DFT results

cubic vacancy-ordered double perovskite rubidium hexaiodotellurate, hole transport by HSE06 + SOC → thermopower at 300 K for a doping level of 1e+18 cm⁻³ 637 μV K⁻¹, thermopower at 300 K for a doping level of 1e+19 cm⁻³ 439 μV K⁻¹, thermopower at 300 K for a doping level of 1e+20 cm⁻³ 248 μV K⁻¹, thermopower at 300 K for a doping level of 1e+21 cm⁻³ 80 μV K⁻¹
AsGe3P2 (space group C2/m, No. 12), hole transport by r2SCAN + SOC (remark: The undoped crystal's own electrons and holes change the coefficient by 10 μV/K or more up to 10¹⁹ per cm³ at 900 K, and the second set's often at heavier doping and lower temperature too. Those values hang on the gap, and on giving electrons and holes the same relaxation time. r2SCAN usually makes a gap too narrow. HSE06 gives these bands a gap of 1.07 eV) → thermopower at 300 K for a doping level of 1e+18 cm⁻³ 452 μV K⁻¹, thermopower at 300 K for a doping level of 1e+19 cm⁻³ 258 μV K⁻¹, thermopower at 300 K for a doping level of 1e+20 cm⁻³ 98 μV K⁻¹, thermopower at 300 K for a doping level of 1e+21 cm⁻³ 15 μV K⁻¹
Ba4InO8Ta (space group Cmmm, No. 65), conduction electrons by HSE06 + SOC → thermopower at 300 K for a doping level of 1e+18 cm⁻³ -434 μV K⁻¹, thermopower at 300 K for a doping level of 1e+19 cm⁻³ -245 μV K⁻¹, thermopower at 300 K for a doping level of 1e+20 cm⁻³ -117 μV K⁻¹, thermopower at 300 K for a doping level of 1e+21 cm⁻³ -44 μV K⁻¹
CuO3Ta (space group C2/m, No. 12), hole transport by HSE06 + SOC (remark: The holes are so heavy that they may hop rather than move in bands, which the calculation assumes) → thermopower at 300 K for a doping level of 1e+18 cm⁻³ 773 μV K⁻¹, thermopower at 300 K for a doping level of 1e+19 cm⁻³ 574 μV K⁻¹, thermopower at 300 K for a doping level of 1e+20 cm⁻³ 376 μV K⁻¹, thermopower at 300 K for a doping level of 1e+21 cm⁻³ 172 μV K⁻¹
strontium azide (space group Fddd, No. 70), hole transport by HSE06 + SOC (remark: The holes are so heavy that they may hop rather than move in bands, which the calculation assumes) → thermopower at 300 K for a doping level of 1e+18 cm⁻³ 781 μV K⁻¹, thermopower at 300 K for a doping level of 1e+19 cm⁻³ 583 μV K⁻¹, thermopower at 300 K for a doping level of 1e+20 cm⁻³ 384 μV K⁻¹, thermopower at 300 K for a doping level of 1e+21 cm⁻³ 185 μV K⁻¹
AlN3Ti4 (space group P6_3/mmc, No. 194), hole transport by HSE06 + SOC → thermopower at 300 K for a doping level of 1e+20 cm⁻³ 6 μV K⁻¹
B2S4Sr (space group P2_1/c, No. 14), hole transport by HSE06 + SOC → thermopower at 300 K for a doping level of 1e+18 cm⁻³ 643 μV K⁻¹, thermopower at 300 K for a doping level of 1e+19 cm⁻³ 446 μV K⁻¹, thermopower at 300 K for a doping level of 1e+20 cm⁻³ 255 μV K⁻¹, thermopower at 300 K for a doping level of 1e+21 cm⁻³ 72 μV K⁻¹
Ba4Bi2O (space group P2_1/m, No. 11), hole transport by HSE06 + SOC → thermopower at 300 K for a doping level of 1e+18 cm⁻³ 400 μV K⁻¹, thermopower at 300 K for a doping level of 1e+19 cm⁻³ 216 μV K⁻¹, thermopower at 300 K for a doping level of 1e+20 cm⁻³ 84 μV K⁻¹